First-principles data

Task: estimate the r2SCAN+U with the gap of HSE06, with independent particles result for monoclinic Mn₃Ga₂O₈ (C2/m, No. 12).
Answer: film extinction coefficient at 365 nm 0.09 and thin-film refractive index (n) at λ = 365 nm 2.45

Task: estimate the r2SCAN+rVV10, with independent particles result for orthorhombic Sc₄IrTe (Pnma, No. 62).
Answer: film extinction coefficient at 365 nm 2.04 and thin-film refractive index (n) at λ = 365 nm 2.95

Task: estimate the r2SCAN+U with the gap of HSE06, with independent particles result for YBiCr2O8 (F222).
Answer: film extinction coefficient at 365 nm 0.17 and thin-film refractive index (n) at λ = 365 nm 2.32

Task: estimate the r2SCAN+U with the gap of HSE06, with independent particles result for Nb2VO4 (Pnnm).
Answer: film extinction coefficient at 365 nm 1.14 and thin-film refractive index (n) at λ = 365 nm 3.51

Task: estimate the r2SCAN, with independent particles result for orthorhombic Sc₃RuSi₃ (Pnma, No. 62).
Answer: film extinction coefficient at 365 nm 2.33 and thin-film refractive index (n) at λ = 365 nm 2.54

Task: estimate the r2SCAN+rVV10 with the gap of HSE06, with independent particles result for monoclinic VSbO₅ (C2/c, No. 15).
Answer: film extinction coefficient at 365 nm 0.00 and thin-film refractive index (n) at λ = 365 nm 2.18

Task: estimate the r2SCAN+rVV10, with independent particles result for cubic Ag₃TiTe₄ (P4̄3m, No. 215).
Answer: film extinction coefficient at 365 nm 1.37 and thin-film refractive index (n) at λ = 365 nm 2.47

Q: What does r2SCAN with the gap of HSE06, with independent particles give for trigonal MgBe₂As₂ (P3̄m1, No. 164)?
A: The film extinction coefficient at 365 nm is 0.05 and the thin-film refractive index (n) at λ = 365 nm is 4.30.